crystal  space group  system  theory  remark  result
MgNiSi2  P21/m, #11  -  DFT (r2SCAN)  -  average Bader volume of Mg 6.0 Å^3; average Bader volume of Ni 16.7 Å^3; average Bader volume of Si 18.2 Å^3
Ba2ZrTiN4  P4mm, #99  -  DFT (r2SCAN)  -  first moment of the normalized barium partial phonon density of states 95 1/cm; first moment of the normalized zirconium partial phonon density of states 237 1/cm; first moment of the normalized titanium partial phonon density of states 320 1/cm; first moment of the normalized nitrogen partial phonon density of states 429 1/cm
ZnAl2O4(100) (Fd-3m) contacted by CrB4(101) (Pnnm)  -  -  r²SCAN+rVV10 with HSE06 band edges  this method failed a lab check: a barrier's change between two metals on one substrate  Schottky barrier height for electrons 2.08 eV; Schottky barrier height for holes 3.96 eV
Hf2OsIn3  P63/mmc  -  MS0  -  volume per atom 19.5 Å3/atom
C4H6DyFO6(0 0 1)  C2/m, #12  outermost layer half a plane of F, subsurface 2 H, from the bulk band edges  r²SCAN+rVV10  4f levels left out  surface ionization potential 7.85 eV
NaCdSb  P4/nmm  -  DFT-PBEsol  -  theoretical energy of the lowest unoccupied state relative to the highest occupied state 0.138 eV
Ca4MgAg5  P4/mmm  -  DFT (r2SCAN)  -  mean Bader effective charge QB of Ca 1.33 e; mean Bader effective charge QB of Mg 1.48 e; mean Bader effective charge QB of Ag -1.36 e
La6Sb4O12Te3  Fd-3m, #227  -  DFT (r2SCAN)  -  B/G ratio 2.29; longitudinal sound velocity vL 4.55 km s⁻¹; sound velocity vT (shear mode) 2.39 km s⁻¹; mean sound velocity vm 2.67 km s⁻¹; θD 296 K; lower limit of lattice thermal conductivity 0.72 W/mK
Ba4AsNI2  P2/m  -  r²SCAN+rVV10 shifted to the HSE06 gap  -  long-wavelength index of refraction 2.37; clamped-ion dielectric permittivity ε(∞) 5.61; real refractive index (589 nm) 2.69; birefringence in the long-wavelength limit 0.040; Δn at 589 nm 0.082; photon energy hν at the 1 per micron onset of direct absorption 1.77 eV
LaAu3Sn2  Immm, #71  -  DFT (r2SCAN)  -  ε1 at 633 nm -12; imaginary permittivity ε″ at 633 nm 20
Ca2Rh2Al3  C2/m, #12  -  DFT (r2SCAN)  -  spectral extent of optical hyperbolicity 0.00 eV; interband ε2 averaged over 800–2500 nm 33
Rb2UI4Br2  C2/m, #12  -  r²SCAN+U  -  E_hull 19 meV atom⁻¹; D_calc 4.58 g/cc